DFT results

Compound & Space group & Functional & Density of states at the Fermi level [per eV per atom] \\
\hline
Zr$_2$MnIr$_3$Si$_4$ & P$\bar{4}$m2, No. 115 & r2SCAN & 0.36 \\
La2Zr3Si4 & P21/c & r2SCAN & 0.67 \\
MnPtZn2 & I4/mmm & r2SCAN & 0.25 \\
Ba$_3$Au$_4$ & Immm, No. 71 & r2SCAN & 0.65 \\